amorphous Ni0.61Si0.33Ta0.06 was studied in r2SCAN (remark: a learned potential made the glass; some cells are partly ordered), where its vibrational entropy at 300 K equals 3.28 k_B per atom and its zero-point energy equals 42.8 meV/atom.
Mo2C (P-3m1, No. 164) was studied in r2SCAN, where its isochoric heat capacity (50 K) equals 8.4 J/(mol K), its isochoric heat capacity (100 K) equals 28.8 J/(mol K), its isochoric heat capacity (200 K) equals 49.2 J/(mol K), its isochoric heat capacity (298 K) equals 59.4 J/(mol K), its isochoric heat capacity (600 K) equals 69.9 J/(mol K) and its isochoric heat capacity (1000 K) equals 72.9 J/(mol K). As measured, Mo2C (phase not stated) has a heat capacity of 14.1 cal/(mol K) (298 K).
Within r2SCAN, Y2IrSi2 (C2/m) is found to have an energy above hull of 0.0 meV/atom, a cohesive energy of 5.99 eV/atom, a states at Fermi level of 0.36 per eV per atom, an unenhanced Sommerfeld coefficient of 4.25 mJ/(mol K²), a density of 7.23 g/cm³ and a formation energy with spin-orbit coupling of -1.041 eV/atom.
CoNi5 (P4/mmm) (+0.8% uniaxial strain along [110]) was studied in PBEsol+DMFT, where its electronic heat capacity coefficient γ equals 132.84 mJ/(mol K²).